First-principles data

At the r2SCAN+rVV10 level, C9H6CrO3 [P21/m] shows a unit-cell volume (Z = 2) of 395.5 Å³.
According to PW91, Al2 Ba1 O6 Ti1 [No. 123] has a unit cell volume (Z = 1) of 106.3 Å³ and a volume per atom of 10.63 Å³.
At the DFT (LDA) level, Rb2CuAgZn2Se4 [C2/m] shows a unit-cell volume (20 atoms) of 495.6 Å³.
At the DFT-r2SCAN level, C7 Si5 V2 [No. 160] shows a volume of the unit cell (hexagonal axes) of 450.3 Å³ and a number of atoms in the cell of 42.
At the DFT-PBEsol level, Heusler NbRu2Ga shows a volume of the unit cell (16 atoms) of 230.0 Å³ and a volume per atom of 14.37 Å³.
At the DFT-PBEsol level, Ge1 La2 O6 Pt1 [No. 148] shows a unit cell volume (hexagonal axes) of 377.3 Å³ and a number of formula units Z of 3.
At the rMS-RPBEl level, B11 TiAu [No. 129] shows a unit cell volume of 67.05 Å³ and a number of atoms in the cell of 4.
At the PET-MAD-S 1.6+D3(BJ) (machine-learned potential) level, Hg2 Mg1 S1 Te2 [No. 44] shows a conventional cell volume of 367.1 Å³ and a number of formula units Z of 2.
At the DFT-r2SCAN level, PbTi4O9 [C2] shows a unit-cell volume of 384.5 Å³ and a number of atoms in the cell of 28.
At the DFT (LDA) level, ordered ZnS0.5Se0.5 [No. 31] shows a volume of the unit cell of 159.4 Å³, a number of atoms in the cell of 8 and a volume per atom of 19.93 Å³.
At the r2SCAN+rVV10 level, Ag2MgSiSe4 [I-4] shows a unit cell volume of 396.0 Å³ and a number of atoms in the cell of 16.
At the GFN1-xTB (tight binding) level, S1 Se3 W2 [No. 164] shows a cell volume V of 220.0 Å³, a number of formula units Z of 2 and a volume per atom of 18.33 Å³.
According to PET-OMat-S+D3(BJ) (machine-learned potential), Br3 Cl4 I1 [No. 6] has a unit-cell volume (8 atoms) of 263.0 Å³.
According to DFT-HSE06, Ba6 O8 Sn1 [No. 225] has a volume of the unit cell of 1242 Å³ and a number of atoms in the cell of 60.
According to GFN1-xTB (tight binding), α-Si3N4 [No. 159] has a cell volume V of 320.0 Å³ and a number of formula units Z of 4.
At the r2SCAN+rVV10 level, Hf1 I6 Rb2 [No. 225] shows a unit cell volume (Z = 4) of 1508 Å³.
According to r2SCAN+U, F6 K2 Na1 Pu1 [No. 14] has a volume of the unit cell of 345.2 Å³ and a number of formula units Z of 2.
According to PET-MAD-S 1.6 (machine-learned potential), Ge1 Pb5 S3 Se3 [No. 123] has a unit cell volume of 326.2 Å³ and a number of atoms in the cell of 12.
According to r2SCAN+rVV10, B2 Te3 [No. 167] has a volume of the unit cell (hexagonal axes) of 820.4 Å³ and a number of formula units Z of 6.
At the DFT-r2SCAN level, Cs2P4O11 [C2] shows a unit cell volume (34 atoms) of 646.3 Å³.
At the DFT-PBEsol level, PdCd2Al [Pm] shows a conventional cell volume of 146.0 Å³ and a number of formula units Z of 2.
At the PET-OMat-S (machine-learned potential) level, GdAg2Zn [C2/c] shows a unit cell volume of 333.9 Å³, a number of atoms in the cell of 16 and a volume per atom of 20.87 Å³.
According to DFT (LDA), Ga1 Mn1 Nb1 Ru1 [No. 216] has a unit cell volume of 214.5 Å³, a number of formula units Z of 4 and a volume per atom of 13.41 Å³.
According to r2SCAN+rVV10, Ge5 Li2 Zn1 [No. 122] has a volume of the unit cell (32 atoms) of 614.4 Å³.